DFT results

Task: estimate the HSE06 + spin-orbit coupling result for conduction electrons in BaMg2Hf2O7 (I4/mmm).
Answer: peak thermoelectric power factor per relaxation time at 300 K 8.7 ×10¹⁰ W/(m K² s), peak thermoelectric power factor per relaxation time at 600 K 21 ×10¹⁰ W/(m K² s) and peak thermoelectric power factor per relaxation time at 900 K 43 ×10¹⁰ W/(m K² s)